First-principles data

Formula, Symmetry, Case, Functional, Result
SrVF5(001) surface, P21/c, "F termination above F and F, from the bulk band edges", r2SCAN+U, surface EA 4.2 eV
Mg2InC, P3m1, -, r²SCAN, ΔHf 0.0 eV/atom
MgFeIr2, Fm-3m, -, r²SCAN, "maximum magnetic moment on an individual atom 3.42 μB; μ_0M_s 0.87 T; spin polarization ratio at the Fermi energy (absolute value) 51 %; lowest energy among non-FM spin configurations, referenced to FM 34 meV per magnetic atom"
LiSr2AgO4, P4/mmm, +1.5% strain applied along the [001] axis, HSE, lowest zone-center optical phonon frequency (negative if imaginary) 89.01 cm-1